{"compound": "Cu₂ZnSiTe₃S", "space_group": "Cm, #8", "method": "r2SCAN", "remark": "signs depend on the cell's orientation", "piezoelectric modulus e11 [C/m²]": -0.02, "piezoelectric modulus e12 [C/m²]": 0.06, "piezoelectric modulus e13 [C/m²]": 0.04, "piezoelectric modulus e15 [C/m²]": 0.08, "piezoelectric modulus e24 [C/m²]": -0.05, "piezoelectric modulus e26 [C/m²]": 0.02}
{"compound": "Zn2MnSbO6", "space_group": "P1", "method": "r²SCAN+U and HSE06", "remark": "signs depend on the cell's orientation", "piezoelectric modulus e21 [C/m²]": -0.06, "piezoelectric modulus e22 [C/m²]": -0.33, "piezoelectric modulus e23 [C/m²]": -0.11, "piezoelectric modulus e24 [C/m²]": 0.35, "piezoelectric modulus e25 [C/m²]": 0.02, "piezoelectric modulus e26 [C/m²]": -0.01}
{"compound": "CuZn₂AlSe₄", "space_group": "I-42m, #121", "method": "r2SCAN", "remark": "signs depend on the cell's orientation", "piezoelectric modulus e14 [C/m²]": -0.05, "piezoelectric modulus e36 [C/m²]": -0.02}
{"compound": "C₂H₁₄Mn₂N₂O₁₀P₂", "space_group": "P1, #1", "method": "r²SCAN+U+rVV10 and HSE06", "remark": "signs depend on the cell's orientation", "piezoelectric modulus e21 [C/m²]": 0.13, "piezoelectric modulus e22 [C/m²]": -0.09, "piezoelectric modulus e23 [C/m²]": 0.05, "piezoelectric modulus e24 [C/m²]": 0.01, "piezoelectric modulus e25 [C/m²]": 0.00, "piezoelectric modulus e26 [C/m²]": -0.12}
{"compound": "CaGa₂Te₄", "space_group": "I422, #97", "method": "r²SCAN+rVV10 and r²SCAN", "remark": "signs depend on the cell's orientation", "piezoelectric modulus e14 [C/m²]": -0.03}
{"compound": "Sr₂(NO₃)(OH)₃", "space_group": "P-62m, #189", "method": "r2SCAN", "remark": "signs depend on the cell's orientation", "piezoelectric modulus e11 [C/m²]": -0.24}
{"compound": "CaGe4O9", "space_group": "C2", "method": "r2SCAN", "remark": "signs depend on the cell's orientation", "piezoelectric modulus e34 [C/m²]": -0.43, "piezoelectric modulus e36 [C/m²]": -0.14}
{"compound": "Ca₃Gd₄O₉", "space_group": "R3, #146", "method": "r²SCAN and HSE06", "remark": "signs depend on the cell's orientation", "piezoelectric modulus e11 [C/m²]": 0.08, "piezoelectric modulus e14 [C/m²]": 0.03, "piezoelectric modulus e15 [C/m²]": -0.50, "piezoelectric modulus e22 [C/m²]": -0.38, "piezoelectric modulus e31 [C/m²]": 0.19, "piezoelectric modulus e33 [C/m²]": -0.08}
{"compound": "Cu₂GaAlTe₄", "space_group": "I-4, #82", "method": "r²SCAN+rVV10 and r²SCAN", "remark": "signs depend on the cell's orientation", "piezoelectric modulus e14 [C/m²]": -0.06, "piezoelectric modulus e15 [C/m²]": 0.02, "piezoelectric modulus e31 [C/m²]": 0.01, "piezoelectric modulus e36 [C/m²]": -0.05}
{"compound": "Dy3WO6(BO3)", "space_group": "P63", "method": "r2SCAN", "remark": "signs depend on the cell's orientation", "piezoelectric modulus e14 [C/m²]": -0.25, "piezoelectric modulus e15 [C/m²]": 0.66, "piezoelectric modulus e31 [C/m²]": 0.29, "piezoelectric modulus e33 [C/m²]": 0.42}
{"compound": "In₃AsTeSe₂", "space_group": "Cm, #8", "method": "r²SCAN+rVV10 and r²SCAN", "remark": "signs depend on the cell's orientation", "piezoelectric modulus e31 [C/m²]": 0.17, "piezoelectric modulus e32 [C/m²]": -0.01, "piezoelectric modulus e33 [C/m²]": 0.09, "piezoelectric modulus e35 [C/m²]": -0.04}
{"compound": "BaCaZnSb₂", "space_group": "Cmc2₁, #36", "method": "r²SCAN+rVV10 and r²SCAN", "remark": "signs depend on the cell's orientation", "piezoelectric modulus e15 [C/m²]": 0.12, "piezoelectric modulus e24 [C/m²]": 0.25, "piezoelectric modulus e31 [C/m²]": 0.29, "piezoelectric modulus e32 [C/m²]": 0.52, "piezoelectric modulus e33 [C/m²]": -0.77}